Simulation summary

CrHf4NbN6 (space group P-3m1) / r2SCAN+rVV10 (remark: another spin order may be lower) / magnetic moment 1.90 μB/formula unit